Calculated properties

SrSc4Ag5 (P4/mmm, No. 123)
functional: DFT-r2SCAN
Sr-4d N(EF) per eV per Sr atom: 0.70
Sc-3d N(EF) per eV per Sc atom: 0.95
Ag-4d N(EF) per eV per Ag atom: 0.057